According to PBEsol+DMFT, MoNbO5 (space group #51) has a largest long-lived d-shell local moment in the paramagnetic state of 0.212 μ_B, a maximum equal-time d-shell moment of 1.607 μ_B and an effective mass enhancement of 1.188.